First-principles data

Task: estimate the derived from AMSET without the carriers' screening of phonons (r2SCAN's bands fitted to HSE06's, with spin-orbit coupling), and from the phonons' Boltzmann equation (r2SCAN) result for Cu2ZnTiTe4 in P31 (temperature: 300).
Answer: peak figure of merit with holes at 900 K for the lattice scaled from 300 K 0.7

Q: What does derived from AMSET without the carriers' screening of phonons (r2SCAN's bands fitted to HSE06's, with spin-orbit coupling), and from the phonons' Boltzmann equation (r2SCAN+rVV10) give for Bi3ScS6 in P2_1/m, no. 11 (temperature: 900, bands: hse06, carriers: holes, doping: 19)?
A: The peak figure of merit with holes at 900 K for the lattice scaled from 300 K is 0.555.